At the HSE level, the Sc-Ru-Rh-Ga compound ScRuRhGa in F4̄3m shows a unit cell volume of 236.2 Å³ and a number of atoms in the cell of 16.

According to GGA-PBEsol, the La-Pt-Ga compound LaPtGa₃ in I4mm has a volume of the unit cell (Z = 2) of 197.8 Å³.

At the r²SCAN level, the iron chromium oxide FeCrO₄ in I4̄ shows a volume of the conventional unit cell (Z = 2) of 232.9 Å³ and a volume per atom of 19.41 Å³.

At the HSEsol level, pyrite-type ZnSe₂ shows a cell volume V of 242.9 Å³, a number of atoms in the cell of 12 and a volume per atom of 20.24 Å³.

At the r²SCAN level, the Ru-Rh-Zn compound RuRh₃Zn₂ in P4/mmm shows a cell volume of 80.58 Å³ and a number of atoms in the cell of 6.

At the GGA-PBEsol level, Ga2In3N5 in R3m shows a volume of the unit cell (hexagonal axes, 30 atoms) of 414.7 Å³ and a volume per atom of 13.82 Å³.

According to HSE, Zr6C4NO in C2/m has a volume of the unit cell of 302.0 Å³ and a number of formula units Z of 2.

According to PET-OMat-S (machine-learned potential), the cobalt iridium silicide Co₃IrSi₄ in R3 has a unit-cell volume (hexagonal axes) of 279.0 Å³ and a number of formula units Z of 3.

According to MACE-MPA-0 (machine-learned potential), the titanium oxide TiO₂ in P3₂21 has a cell volume of 177.5 Å³ and a number of atoms in the cell of 9.

According to r²SCAN, BiAsO₄ in I4₁/amd has a unit cell volume of 341.8 Å³ and a number of formula units Z of 4.

According to GGA-PBEsol, the rubidium titanium chloride Rb₂TiCl₆ in P3̄m1 has a unit cell volume (9 atoms) of 239.6 Å³.

At the r²SCAN level, the Hf-Ni-Cu-In compound Hf₂NiCu₃In₂ in P3m1 shows a unit cell volume of 129.8 Å³ and a number of formula units Z of 1.

At the GGA-PBEsol level, D022 TaPd₃ in I4/mmm shows a volume of the unit cell of 119.4 Å³ and a number of formula units Z of 2.

At the PET-OMat-S (machine-learned potential) level, the europium platinum tin silicide EuPtSn₂Si in I4mm shows a unit cell volume (Z = 2) of 233.0 Å³.

At the r²SCAN level, FeO(OH) in Pna2₁ shows a unit cell volume (16 atoms) of 130.9 Å³.

At the GGA-PBE level, the Tm-Mg compound TmMg₃ in R3̄m shows a unit cell volume (hexagonal axes, Z = 9) of 889.6 Å³.